{"compound": "BaSrTi2O6", "space_group": "P4/mmm, no. 123", "system": "wavelength: 589", "method": "HSE06 with independent particles, at long wavelengths", "n(0) (HSE06, IPA)": 2.20, "Δn(ω→0) (IPA on HSE06 bands)": 0.002, "experiment": "Ba0.5Sr0.5TiO3 (alloy, Pm-3m): refractive index = 2.45 (film, at 470 nm, 298 K)"}